[DFT (LDA)] In₂GaAlN₄ in P4̄m2, no. 115: volume of the conventional unit cell = 101.9 Å³, number of formula units Z = 1
[DFT-r2SCAN] HfZrCuSi₄ in Cmcm, no. 63: cell volume V = 441.0 Å³, number of formula units Z = 4
[DFT-PBE] GaAl2N3 in P3m1: conventional cell volume (Z = 2) = 132.1 Å³
[mBEEF] BaCo₂O₆ in P3̄1m, no. 162: cell volume = 119.5 Å³, number of formula units Z = 1